crystal; symmetry; system; method; remark; result
orthorhombic Sr5Al2As6; Pbam; -; r2SCAN+rVV10; -; "distance between the nearest aluminum and arsenic atoms 2.47 angstrom; nearest-neighbour As–As distance 2.52 angstrom; distance between the nearest strontium and arsenic atoms 3.10 angstrom"
tetragonal La2Cu4Zn3In; P-4m2; -; DFT-r2SCAN; -; "imaginary dielectric function ε2 (interband only) at 3 eV 6.3; imaginary dielectric function ε2 (interband only) at 5 eV 6.4"
Sr4SSe3; Pmmm; -; r2SCAN+SOC; -; cell volume per atom 30.0 Å^3/atom
triclinic MgBi2F12; P-1; Cl_F (site 4 of 6), site fraction 1/24; evGW@r2SCAN; doubtful; calculated largest gap near EF 6.178 eV
Ho2O2Se; P-3m1; holes; DFT-HSE06; -; "Seebeck coefficient α for a doping density of 1e+18/cm³ at 600 K 654 μV K⁻¹; Seebeck coefficient α for a doping density of 1e+19/cm³ at 600 K 456 μV K⁻¹; Seebeck coefficient α for a doping density of 1e+20/cm³ at 600 K 261 μV K⁻¹; Seebeck coefficient α for a doping density of 1e+21/cm³ at 600 K 84 μV K⁻¹"
monoclinic KBiP2S6; P2_1; electrons in the conduction band; HSE06 + spin-orbit coupling; -; "Seebeck coefficient α for a doping density of 1e+18/cm³ at 600 K -696 μV K⁻¹; Seebeck coefficient α for a doping density of 1e+19/cm³ at 600 K -497 μV K⁻¹; Seebeck coefficient α for a doping density of 1e+20/cm³ at 600 K -298 μV K⁻¹; Seebeck coefficient α for a doping density of 1e+21/cm³ at 600 K -94 μV K⁻¹"
ilmenite lithium niobate; -; Ir_Nb, site fraction 1/8; DFT-PBEsol; -; energy of substitution 8.15 eV
orthorhombic LuNiGa4(100) slab; Cmcm; LuNiGa4 termination above LuNiGa4; DFT-r2SCAN; -; "Ni surface-atom displacement along the outward normal, referenced to the slab center -0.08 angstrom; Lu surface-atom displacement along the outward normal, referenced to the slab center -0.07 angstrom"
rhombohedral La3Sc2; R-3m; -; DFT-r2SCAN; -; "average La Bader charge -0.03 e; average Sc Bader charge 0.04 e"
PbFeGe3O7(OH)2·H2O; P21/m; at 300 K; r2SCAN+U; -; cubic anharmonic force as a percentage of the harmonic force at classical thermal displacements 16
monoclinic KTlAgF6; C2; -; DFT-r2SCAN; -; silver site moment 0.59 μ_B
hexagonal lithium closo-decaborate (Li2B10H10); P6_422; -; DFT-r2SCAN; -; incompressibility 18 GPa
triclinic MnNbO3; P-1; -; r2SCAN+U; -; incompressibility 163 GPa
tetragonal Nb4Ir5Zn; P4/mmm; -; DFT-r2SCAN; -; "distance between the nearest iridium and zinc atoms 2.64 angstrom; distance between the nearest niobium and iridium atoms 2.74 angstrom"
hexagonal Co3Si; P6_3/mmc; +1.2% [0001] uniaxial strain; PET-MAD-S 1.6 (machine-learned potential); without LO-TO splitting; highest optical phonon frequency at Γ 370 cm-1
orthorhombic Rb2Au3Tl; Pmma; -; HSE06 + spin-orbit coupling; -; "Seebeck coefficient along c at zero doping and T = 300 K -8 μV K⁻¹; Seebeck coefficient along c at zero doping and T = 600 K -20 μV K⁻¹; Seebeck coefficient along c at zero doping and T = 900 K -35 μV K⁻¹"